DFT results

We ran r2SCAN+rVV10 on RbSnPSe$_{4}$ (P2$_{1}$/m, #11) and found that its computed minimum direct band gap with spin-orbit coupling is 1.60 eV.